First-principles data

WSb$_2$O$_7$ in Pc
functional: DFT (r2SCAN)
total magnetic moment per formula unit: 0.00 Bohr magnetons

EuCo$_2$As$_2$ in I4/mmm
functional: PW91
net magnetic moment: 8.37 μB per formula unit

CuPdTeO$_6$ in C2/c
functional: r2SCAN+U
total magnetic moment per formula unit: 0.00 μB

BaPdZn in P63/mmc
functional: DFT-PBEsol
net magnetic moment: 0.00 μB per formula unit